First-principles data

Calculations on WVO<sub>4</sub> (Cmmm, orthorhombic) with MACE-MPA-0 (machine-learned potential) (remark: doubtful: it relaxed to a cell whose proportions differ from the given one's by over 8%) yield a conventional cell volume of 138.6 Å³, a number of formula units Z of 2 and a volume per atom of 11.55 Å³.
With GFN1-xTB (tight binding), we obtain for zinc-blende InP (F-43m) a conventional cell volume (8 atoms) of 213.3 Å³.
Calculations on TaNbMoB<sub>6</sub> (P-6m2, hexagonal) with DFT (r2SCAN) yield a conventional cell volume of 81.45 Å³, a number of atoms in the cell of 9 and a volume per atom of 9.050 Å³.
Calculations on Mg<sub>2</sub>CuInSe<sub>4</sub> (Cm, monoclinic) with HSE12s yield a conventional cell volume (16 atoms) of 410.9 Å³.
Calculations on SiSn (P6<sub>3</sub>mc, hexagonal) with hybrid DFT (HSE06) yield a conventional cell volume of 433.6 Å³ and a number of formula units Z of 8.
Calculations on CaAgAs (P6<sub>3</sub>/mmc, hexagonal) with DFT (r2SCAN) yield a conventional cell volume (6 atoms) of 134.1 Å³.
With hybrid DFT (HSE06), we obtain for Be<sub>2</sub>CuScTe<sub>4</sub> (Fmm2, orthorhombic) a conventional cell volume of 843.3 Å³, a number of formula units Z of 4 and a volume per atom of 26.35 Å³.
With DFT (r2SCAN), we obtain for BaZrPb<sub>2</sub>O<sub>6</sub> (P4mm, tetragonal) a conventional cell volume of 152.2 Å³, a number of atoms in the cell of 10 and a volume per atom of 15.22 Å³.
Calculations on rock salt indium antimonide (Fm-3m, cubic) with SCAN yield a conventional cell volume (8 atoms) of 221.6 Å³ and a volume per atom of 27.70 Å³.
Calculations on CaNiMnO<sub>5</sub> (P-1, triclinic) with r2SCAN+U yield a conventional cell volume (16 atoms) of 181.4 Å³ and a volume per atom of 11.34 Å³.
Calculations on CoPtSe<sub>4</sub> (P2/c, monoclinic) with rVV10 yield a conventional cell volume (12 atoms) of 242.0 Å³.
Calculations on ordered Si<sub>0.5</sub>Ge<sub>0.5</sub> (Pnma, orthorhombic) with MACE-MPA-0 (machine-learned potential) yield a conventional cell volume (8 atoms) of 174.9 Å³.
Calculations on L12 Pt<sub>3</sub>Ga with DFT (r2SCAN) yield a conventional cell volume (4 atoms) of 59.68 Å³.
Calculations on Li<sub>3</sub>Ge (R-3m, rhombohedral) with DFT (r2SCAN) yield a conventional cell volume (hexagonal axes, 24 atoms) of 362.2 Å³.
Calculations on SnHg<sub>4</sub>Se<sub>2</sub>Te<sub>3</sub> (R3m, rhombohedral) with hybrid DFT (HSE06) yield a conventional cell volume (hexagonal axes, 30 atoms) of 804.8 Å³.
Calculations on Pd2Cu8AgAu13 (Cmmm) with DFT (r2SCAN) yield a conventional cell volume (48 atoms) of 733.9 Å³.